First-principles data

## LaPdO3 in No. 167
r2SCAN results
average net Bader charge per La atom: 2.16 e
average net Bader charge per Pd atom: 1.21 e
average net Bader charge per O atom: -1.12 e

## Sc2BiSb in No. 156, 2 + 2 superlattice
HSE06 results
N(E) within ~0.4 eV of EF: 0.149 states/eV per atom

## Cu2Cd3Zn4GeS10 in No. 25
r2SCAN+rVV10 results
net magnetic moment μ: 0.00 Bohr magnetons per atom

## cubic Y2O3 in Ia-3, Cl on O's site, in the growth that favours it most
r2SCAN with HSE06 band edges results
remark: further charges may be stable
formation energy at the VBM for charge state +1: -2.82 eV
formation energy at the VBM for charge state -1: 7.48 eV

## Ti(SO4)2·2H2O in No. 14
r2SCAN with spin–orbit coupling results
valence-band spin splitting: 0.00 meV
valence-band linear Rashba/Dresselhaus spin-splitting coefficient: 0.00 eV Å
conduction-band spin splitting: 0.00 meV
spin-splitting coefficient αCB: 0.00 eV Å

## C11H11ClO3 in No. 4
r2SCAN+rVV10 results
DOS effective mass md* of the conduction band: 5.7 mₑ
conduction band effective density of states Nc at 300 K: 3.4e+20 cm^-3
energy distance from the lowest conduction band to the next: 0.14 eV
hole effective mass mp*: 19 mₑ
hole density-of-states effective mass: 9.7 mₑ
VB effective density of states at 300 K: 7.6e+20 cm^-3

## Na2AgOsCl8 in No. 10
r2SCAN+rVV10 results
net magnetic moment μ: 0.00 Bohr magnetons per atom

## PtAu5 in No. 65, -3.6% biaxial strain in the (100) plane, other dimensions held
r2SCAN results
average distance from each atom to its closest neighbor: 2.753 Å
shortest Au–neighbor distance in the first coordination shell: 2.750 Å
distance from Au to its farthest first-shell neighbor: 2.871 Å

## Bi4SnS7 in P-3m1, Bi vacancy, site 2d at 1/3 2/3 0.16
HSE06 results
(3-/1+) transition level above the valence band: 0.52 eV
(3-/1+) transition level below the conduction band: 0.56 eV

## HoRh2B2C in I4/mmm
r2SCAN results
reflectance at 450 nm: 51 %
reflectance at 550 nm: 50 %
reflectance at 633 nm: 50 %
reflectance at 650 nm: 50 %

## (100)-oriented NdMnGeH surface in No. 129, NdMnGeH-terminated, with NdMnGeH beneath
r2SCAN results
isotropic surface stress f (tensile positive): 0.5 N/m

## AuCuIn in No. 107, substitutional Sn on the In site, 11.1% Sn
PBEsol results
N(E) within ~0.4 eV of EF: 0.301 states/eV per atom

## CoPdNi4 in Cmmm, +1.5% biaxial strain in the (001) plane
r2SCAN+rVV10 results
calculated band-gap energy: 0.00 eV

## Rb2TbSbTe4 in No. 10
r2SCAN+rVV10 results
remark: 4f levels left out
formation energy relative to the convex hull: 3 meV/atom
crystallographic density Dx: 5.40 g/cc

## BaAcAg4 in No. 191
r2SCAN results
ratio of absorption cross-section to particle volume for a small sphere suspended in water at wavelengths of 400 to 700 nm: 37 μm²/μm³
ratio of absorption cross-section to particle volume for a small sphere suspended in water at wavelengths of 700 to 1350 nm: 5.5 μm²/μm³

## Li7Cu2N3 in No. 166
r2SCAN+rVV10 results
mean atomic volume: 10.6 Å³/atom

## Fm-3m Co(111) on P63/mmc Ti(0001)
r2SCAN+rVV10 results
minimum interfacial distance: 2.36 Å

## 2H-WSe2, -0.5% uniaxial strain along [11-20]
PBEsol on HSE06 bands with spin–orbit coupling results
remark: doubtful
directionally averaged electron mobility at 300 K: 215.7 cm² V⁻¹ s⁻¹
μe along the stress axis at 300 K: 216.0 cm² V⁻¹ s⁻¹
mean electron mobility transverse to the applied stress at 300 K: 215.5 cm² V⁻¹ s⁻¹
expt.: unstrained WSe2 (P63/mmc): electron mobility 100 cm²/(V s)

## Mg3IrO5 in No. 11, no spin
r2SCAN results
E_f: -2.24 eV per atom

## LaYAuZn in No. 216
PBEsol+SOC results
lowest q = 0 optical phonon frequency ν_opt (minus sign if imaginary): 59.99 1/cm

## ZrWRh6 in P4/mmm
r2SCAN results
Im ε_inter at ħω = 0.5 eV: 21
Im ε_inter at ħω = 0.75 eV: 40
Im ε_inter at ħω = 1 eV: 47
Im ε_inter at ħω = 1.25 eV: 40
Im ε_inter at ħω = 1.5 eV: 45
Im ε_inter at ħω = 2 eV: 45

## Ba2SnSbAs in No. 11
r2SCAN with spin–orbit coupling results
remark: The undoped crystal's own electrons and holes change the coefficient by 10 μV/K or more up to 10¹⁹ per cm³ at 300 K, up to 10²⁰ at 600 K and up to 10²⁰ at 900 K, and the second set's often at heavier doping and lower temperature too. Those values, of which some even have their sign reversed, hang on the gap, and on giving electrons and holes the same relaxation time. r2SCAN usually makes a gap too narrow. HSE06 gives these bands a gap of 0.28 eV
S_undoped(300 K) with DOS scattering: -209 μV/K
S_undoped(600 K) with DOS scattering: -152 μV/K
S_undoped(900 K) with DOS scattering: -126 μV/K

## LiAc2BiO6 in No. 14
r2SCAN results
electron band mass: 0.82 mₑ

## Li5TlO4 in No. 137, missing O atom, site 8g at 0.25 0.64 0.02
r2SCAN with HSE06 band edges results
remark: further charges may be stable
(1+/2+) double donor level above the valence band: 1.26 eV
(1+/2+) double donor level below the conduction band: 2.05 eV
(0/1+) donor level above the valence band: 1.65 eV
(0/1+) donor level below the conduction band: 1.65 eV